Computed values

Crystal & Symmetry & Method & Melting point by a universal potential [K] & Heat of fusion by a universal potential [kJ/mol] & Change of volume on melting by a universal potential [%] & experimental value \\
\hline
α-ZrSi & Pnma & PET-MAD, by thermodynamic integration & 2680 & 97.4 & 8.7 & ZrSi (phase not stated): melting point 2150 °C, or 2423 K \\